crystal  space group  theory  remark  result
Zn3MoO6  R-3  r²SCAN  -  conduction-band effective mass 1.04 m_e
Al4 Hf1 Ni15  #123  r²SCAN  -  Fermi-level density of states g(EF) in the presence of SOC 0.56 per eV per atom; spin-orbit-corrected cohesive energy E_coh 4.88 eV/atom
Mn1 Ti2 Zr1  #71  r²SCAN  -  zirconium 4d density of states at the Fermi energy per eV per zirconium atom 0.37; titanium 3d density of states at the Fermi energy per eV per titanium atom 0.72; manganese 3d density of states at the Fermi energy per eV per manganese atom 0.29
Ga7BN8  Cm  r²SCAN  signs depend on the cell's orientation  Pockels coefficient r53 0.28 pm/V; Pockels coefficient r33 0.19 pm/V; Pockels coefficient r51 -0.07 pm/V; Pockels coefficient r13 -0.01 pm/V